{"compound": "trigonal La₂O₃ (0001)/orthorhombic Ba₂ZnSb₂ (110) heterointerface", "method": "r²SCAN+rVV10 with HSE06 band edges", "valence offset (film less substrate) [eV]": -3.27, "conduction offset (film less substrate) [eV]": 1.38}
{"compound": "trigonal La₂O₂S (0001)/cubic PbTe (111) heterointerface", "method": "r²SCAN+rVV10 with HSE06 band edges", "valence offset (film less substrate) [eV]": -1.79}
{"compound": "4H SiC (10-10)/enargite Cu₃AsS₄ (110) heterointerface", "method": "r²SCAN+rVV10 with HSE06 band edges", "valence offset (film less substrate) [eV]": -0.66, "conduction offset (film less substrate) [eV]": 1.51}
{"compound": "rhombohedral GaF₃ (01-12)/rhombohedral LaAlO₃ (0001) heterointerface", "method": "r²SCAN+rVV10 with HSE06 band edges", "valence offset (film less substrate) [eV]": -3.12, "conduction offset (film less substrate) [eV]": -0.601}
{"compound": "P63/mmc MoS2(0001) on P63mc BeO(0001)A", "method": "r²SCAN+rVV10 with HSE06 band edges", "valence offset (film less substrate) [eV]": 1.75, "conduction offset (film less substrate) [eV]": -6.40}
{"compound": "cubic NaCl (110)/cubic CeO₂ (110) heterointerface", "method": "r²SCAN+rVV10 with HSE06 band edges", "valence offset (film less substrate) [eV]": 0.123, "conduction offset (film less substrate) [eV]": 3.33}
{"compound": "rhombohedral AlF₃ (01-12)/tetragonal MgF₂ (100) heterointerface", "method": "r²SCAN+rVV10 with HSE06 band edges", "valence offset (film less substrate) [eV]": -0.000267, "conduction offset (film less substrate) [eV]": 1.11}
{"compound": "cubic SrTe (100)/rhombohedral YOF (0001) heterointerface", "method": "r²SCAN+rVV10 with HSE06 band edges", "valence offset (film less substrate) [eV]": 3.29, "conduction offset (film less substrate) [eV]": -1.17}
{"compound": "cubic InAs (110)/cubic GaSb (110) heterointerface", "method": "r²SCAN+rVV10 with HSE06 band edges", "valence offset (film less substrate) [eV]": -0.57, "experimental value": "the interface of GaSb with InAs: valence band offset 0.51 eV (GaSb's edge is the higher, (100) face, derived from measured 0.150 eV band overlap, superlattice optical absorption)"}
{"compound": "MoSi2-type OsAl₂ (001)/cubic SrSe (100) heterointerface", "method": "r²SCAN+rVV10 with HSE06 band edges", "valence offset (film less substrate) [eV]": 2.30, "conduction offset (film less substrate) [eV]": 0.393}
{"compound": "trigonal TiS₂ (0001)/rhombohedral Ga₃PO₇ (11-20) heterointerface", "method": "r²SCAN+rVV10 with HSE06 band edges", "valence offset (film less substrate) [eV]": 1.35, "conduction offset (film less substrate) [eV]": -3.51}
{"compound": "half-Heusler LiZnN (110)/cubic antiperovskite Ca₃PN (110) heterointerface", "method": "r²SCAN+rVV10 with HSE06 band edges", "valence offset (film less substrate) [eV]": 0.874, "conduction offset (film less substrate) [eV]": 1.15}
{"compound": "cubic ScPdSb (110)/tetragonal La₂O₂Te (103) heterointerface", "method": "r²SCAN+rVV10 with HSE06 band edges", "valence offset (film less substrate) [eV]": 1.39, "conduction offset (film less substrate) [eV]": -0.83}
{"compound": "P-4m2 InGaP2(112) [zincblende (110)] on P63/mmc WSe2(0001)", "method": "r²SCAN+rVV10 with HSE06 band edges", "valence offset (film less substrate) [eV]": -0.384, "conduction offset (film less substrate) [eV]": -0.0194}
{"compound": "tetragonal BaCu₂O₂ (001)/monoclinic Gd₃BiO₃ (100) heterointerface", "method": "r²SCAN+rVV10 with HSE06 band edges", "remark": "4f levels left out", "valence offset (film less substrate) [eV]": -2.81, "conduction offset (film less substrate) [eV]": -0.84}
{"compound": "tetragonal Ca₄Sb₂O (001)/cubic Xe (100) heterointerface", "method": "r²SCAN+rVV10 with HSE06 band edges", "valence offset (film less substrate) [eV]": 4.02, "conduction offset (film less substrate) [eV]": -1.58}
{"compound": "P-3m1 La2O3(0001) on F-43m AlAs(111)A", "method": "r²SCAN+rVV10 with HSE06 band edges", "valence offset (film less substrate) [eV]": -3.06, "conduction offset (film less substrate) [eV]": 0.24}
{"compound": "Cmc21 Ca3Ti2O7(100) on P63/mmc CuAlO2(10-10)", "method": "r²SCAN+rVV10 with HSE06 band edges", "valence offset (film less substrate) [eV]": 0.02, "conduction offset (film less substrate) [eV]": 0.55}
{"compound": "rhombohedral BiAlO₃ (11-20)/monoclinic Ta₂O₅ (100) heterointerface", "method": "r²SCAN+rVV10 with HSE06 band edges", "valence offset (film less substrate) [eV]": 0.62}
{"compound": "orthorhombic PbBr₂ (100)/cubic CdSe (110) heterointerface", "method": "r²SCAN+rVV10 with HSE06 band edges", "valence offset (film less substrate) [eV]": -1.40}
{"compound": "P4/nmm ThOS(001) on Fd-3m MgAl2O4(100)", "method": "r²SCAN+rVV10 with HSE06 band edges", "valence offset (film less substrate) [eV]": 2.33, "conduction offset (film less substrate) [eV]": -3.09}